Compound  Symmetry  Method  Phonon free energy at 50 K [meV per atom]  Phonon free energy at 100 K [meV per atom]  Phonon free energy at 200 K [meV per atom]  Phonon free energy at 298 K [meV per atom]  Phonon free energy at 600 K [meV per atom]  Phonon free energy at 1000 K [meV per atom]
PrRbTe₄  P4/nbm  r2SCAN+rVV10  15  7  -26  -70  -251  -550
CdSnSbAs  I212121  r2SCAN+rVV10  22  15  -12  -51  -213  -488
CaSc(BO3)2  R-3  r2SCAN  87  86  78  63  -15  -170
Ba5Bi2O10  Cc  r2SCAN  44  40  23  -4  -125  -344
Hf₄CN₃  R-3m  r2SCAN  61  59  48  29  -66  -248
beta-potassium borohydride  -  r2SCAN  180  178  171  158  97  -24
RhNbSi  Pnma  r2SCAN  45  43  31  9  -97  -297
KNOF₂  Pnma  r2SCAN  60  57  40  13  -107  -321
TiSmO₃Cl  C2/m  r2SCAN  59  56  45  25  -72  -258
Cr₄ZnAgS₈  F-43m  r2SCAN  42  40  27  4  -107  -313
Mg₃Si₄O₁₂H₂  P-1  r2SCAN+rVV10  115  115  110  100  41  -88
Sr₂Mn₃H₂P₄O₁₆  P2₁/c  r2SCAN+U  99  97  88  72  -6  -160
Mg4W2O9  C2/c  r2SCAN+U  72  71  64  50  -28  -185
ordered Mg₀.₇₅Cd₀.₂₅Se  P-43m  r2SCAN+rVV10  32  27  6  -25  -163  -405
chromium borate  R-3c  r2SCAN+U  107  107  104  95  40  -82
CuSbF₇  Imma  r2SCAN  54  50  35  11  -99  -302
ordered Mg₀.₅Cd₀.₅Te  I-42d  r2SCAN+rVV10  23  15  -12  -51  -214  -490
BaAlGeH  P3m1  r2SCAN  70  67  51  27  -82  -280
Sn₃MgCu₂S₈  R-3m  r2SCAN  38  35  19  -7  -128  -348
SnGa₄Ba₄Se₁₂  P-42₁c  r2SCAN+rVV10  24  17  -8  -45  -202  -470
MgAs₂Te₄  R-3m  r2SCAN+rVV10  20  13  -15  -54  -219  -498
CaAg2GaF8  P2/m  r2SCAN  43  39  23  -3  -122  -338
Al₄CoB₂O₁₀  P2₁/c  r2SCAN+U  101  100  97  89  35  -88
Al₁₈Ti₂Mg₃  Fd-3m  r2SCAN  43  42  30  8  -99  -299
DySI  Pmmn  r2SCAN+rVV10  25  18  -9  -46  -204  -474
stannite copper cadmium tin sulfide  -  r2SCAN  34  29  9  -21  -156  -393
RuK₂Cs₂O₄  C2/m  r2SCAN  40  36  16  -14  -146  -378
MnH2C6O4S  C2/c  r2SCAN+rVV10  147  145  138  127  66  -58
ordered Mg₀.₅Hg₀.₅Te  R3m  r2SCAN+rVV10  20  11  -20  -62  -236  -526
potassium metathioborate  R-3c  r2SCAN  56  52  34  8  -110  -323
IrCoBiO₆  P4₂nm  r2SCAN+U  65  63  54  38  -50  -221
ZrHf₂GeO₈  I-42m  r2SCAN  72  71  62  47  -35  -197